Simulation summary

At the DFT-r2SCAN level, Ca2PtSn2 in C2/m shows a unscreened plasma energy of free electrons of 3.36 eV, a least unscreened plasma energy over polarisations of 2.07 eV, a lowest plasmon of 12.56 eV, a sunlight absorbed by an opaque piece of 50 %, a daylight through a 10 nm film of 34 % and a width of hyperbolic range of 0.14 eV.

At the DFT-r2SCAN level, La2ScS3 in P-3m1 shows a unscreened plasma energy of free electrons of 5.12 eV, a least unscreened plasma energy over polarisations of 4.83 eV, a lowest plasmon of 2.50 eV, a width of clear window above plasmon of 0.00 eV, a plasmonic quality −ε1/ε2 at 633 nm of 1.4 and a sunlight absorbed by an opaque piece of 36 %.

According to DFT-r2SCAN, MnFe2Zn in P4/mmm has a unscreened plasma energy of free electrons of 5.98 eV, a least unscreened plasma energy over polarisations of 5.67 eV, a lowest plasmon of 13.49 eV, a plasmonic quality −ε1/ε2 at 633 nm of 0.27, a sunlight absorbed by an opaque piece of 37 % and a daylight through a 10 nm film of 27 %.

According to DFT-r2SCAN, BiScS2 in R-3m has a unscreened plasma energy of free electrons of 4.42 eV, a least unscreened plasma energy over polarisations of 0.64 eV, a lowest plasmon of 7.32 eV, an interband onset of 1.32 eV, a sunlight absorbed by an opaque piece of 54 % and a daylight through a 10 nm film of 40 %.

At the DFT-r2SCAN level, Co4Ni in I4/m shows a unscreened plasma energy of free electrons of 7.09 eV, a least unscreened plasma energy over polarisations of 7.03 eV, a lowest plasmon of 12.02 eV, a plasmonic quality −ε1/ε2 at 633 nm of 0.53, a sunlight absorbed by an opaque piece of 28 % and a daylight through a 10 nm film of 22 %.

According to DFT-r2SCAN, SrMg2Cu2 in C2/m has a unscreened plasma energy of free electrons of 5.29 eV, a least unscreened plasma energy over polarisations of 4.27 eV, a lowest plasmon of 9.29 eV, a plasmonic quality −ε1/ε2 at 633 nm of 1.8, a sunlight absorbed by an opaque piece of 24 % and a daylight through a 10 nm film of 46 %.

At the DFT-r2SCAN level, MnZn2 in I41/amd shows a unscreened plasma energy of free electrons of 4.53 eV, a least unscreened plasma energy over polarisations of 3.08 eV, a lowest plasmon of 13.89 eV, a plasmonic quality −ε1/ε2 at 633 nm of 0.36, a sunlight absorbed by an opaque piece of 35 % and a daylight through a 10 nm film of 20 %.

According to DFT-r2SCAN, Ir5PtAl6 in Cmmm has a unscreened plasma energy of free electrons of 5.60 eV, a least unscreened plasma energy over polarisations of 4.30 eV, a lowest plasmon of 20.91 eV, a plasmonic quality −ε1/ε2 at 633 nm of 0.17, a sunlight absorbed by an opaque piece of 43 % and a daylight through a 10 nm film of 40 %.